First-principles data

Within r²SCAN, Ti5CuSb2 (space group I4/mcm) is found to have a compliances at 0 K (S11 + S12) of 3.96 1/TPa, a compliances at 0 K (S13) of -1.44 1/TPa and a compliances at 0 K (S33) of 6.31 1/TPa.

Within r²SCAN, η-MgZn2 (space group P63/mmc) is found to have a compliances at 0 K (S11 + S12) of 5.80 1/TPa, a compliances at 0 K (S13) of -1.16 1/TPa and a compliances at 0 K (S33) of 6.76 1/TPa.